First-principles data

Ba2ScTaS6 (P21/c), holes
functional: r2SCAN + SOC
remark: The undoped crystal's own electrons and holes change the coefficient by 10 μV/K or more up to 10¹⁹ per cm³ at 900 K, and the second set's often at heavier doping and lower temperature too. Those values, of which some even have their sign reversed, hang on the gap, and on giving electrons and holes the same relaxation time. r2SCAN usually makes a gap too narrow. HSE06 gives these bands a gap of 1.47 eV
maximum power factor divided by relaxation time at 300 K: 21 ×10¹⁰ W/(m K² s)
maximum power factor divided by relaxation time at 600 K: 45 ×10¹⁰ W/(m K² s)
maximum power factor divided by relaxation time at 900 K: 56 ×10¹⁰ W/(m K² s)

orthorhombic LaY2Ir (No. 62)
functional: DFT (r2SCAN)
shear modulus: 20 GPa
Young's modulus of elasticity: 53 GPa

monoclinic LiScSTe (No. 9)
functional: SevenNet-l3i5 (machine-learned potential)
bulk modulus K: 30 GPa

rhombohedral KLi2As (No. 160)
functional: PET-OMat-S (machine-learned potential)
lowest optical-branch frequency at the BZ center (negative for an imaginary mode): 54.86 cm-1

Ba2Au3P (Pmm2)
functional: DFT (r2SCAN)
remark: metallic, and in good metals electrons carry most of the heat
B/G: 2.43
longitudinal acoustic velocity: 3.13 km/s
transverse speed of sound: 1.61 km/s
Debye sound velocity v_D: 1.80 km/s
θ_D: 178 K
minimum lattice thermal conductivity κ_min: 0.39 W/m-K

Ba2Zn3As2O2 (I4/mmm), holes
functional: HSE06 + SOC
maximum power factor divided by relaxation time at 300 K: 6.7 ×10¹⁰ W/(m K² s)
maximum power factor divided by relaxation time at 600 K: 22 ×10¹⁰ W/(m K² s)
maximum power factor divided by relaxation time at 900 K: 38 ×10¹⁰ W/(m K² s)

CsCuHgS2 (P2/c)
functional: r2SCAN+rVV10
S 3p orbital occupancy per atom: 5.1
occupied S 3p band center relative to the valence band maximum: -2.54 eV

triclinic Ba10Y5Cu15O33 (No. 2)
functional: DFT (r2SCAN)
average volume per atom: 14 Å3/atom

Rb2PuCl5 (Pnma), (010) surface, ending in Rb over Cl
functional: r2SCAN+rVV10
displacement of surface rubidium atoms away from the middle of the slab: -0.08 angstrom

SrY2Mg (P4mm)
functional: DFT (r2SCAN)
bare plasma frequency ω_pl: 1.67 eV
rms electron group velocity at E_F: 1.96 ×10⁵ m/s
ρ_0λ product: 38.0 ×10⁻¹⁶ Ω m²
lowest Drude plasma frequency: 0.95 eV
maximum plasma frequency: 1.93 eV
electrical resistivity times electron mean free path (ρ·λ) for transport along the best axis: 29.5 ×10⁻¹⁶ Ω m²

InZrTaN4 (Imma)
functional: DFT (r2SCAN)
magnetic moment per atom: 0.0 μ_B/atom

monoclinic C4H10F4GeS2 (No. 14)
functional: r2SCAN+D3(BJ)
formation energy per atom: -0.8 eV per atom